| Crystal | Symmetry | Case | Method | Result |
|---|---|---|---|---|
| Al1 In1 Te4 Zn1 | I-4 | temperature: 300 | HSE06 | BTE-predicted c-direction phonon thermal conductivity κph at 300 K in HSE06 5.51 W/mK |
| Cd2 S1 Se1 | P-4m2 | temperature: 300, grain: 1000 | HSE06 | BTE-predicted c-direction phonon thermal conductivity κph at 300 K in HSE06 11.62 W/mK |
| CdRh2Se4 | Fd-3m | temperature: 300, grain: 50 | HSE06 | BTE-predicted c-direction phonon thermal conductivity κph at 300 K in HSE06 12.50 W/mK; bulk-normalised phonon thermal conductivity κph/κph,bulk at grain size d = 50 nm and T = 300 K (HSE06) 31 % |
| O6 Pd3 Sr1 | Cmmm | temperature: 300 | HSE06 | BTE-predicted c-direction phonon thermal conductivity κph at 300 K in HSE06 52.39 W/mK |
| Al1 As2 K1 Mg1 | P2/m | temperature: 300 | HSE06 | BTE-predicted c-direction phonon thermal conductivity κph at 300 K in HSE06 1.79 W/mK |
| As1 B1 O5 Pb1 | P31 | temperature: 300 | HSE06 | BTE-predicted c-direction phonon thermal conductivity κph at 300 K in HSE06 2.22 W/mK |
| Mg2ZnO3 | Immm | temperature: 300 | HSE06 | BTE-predicted c-direction phonon thermal conductivity κph at 300 K in HSE06 16.10 W/mK; ΔκL/κL from natural to isotopically pure composition (HSE06, 300 K) 2.4 % |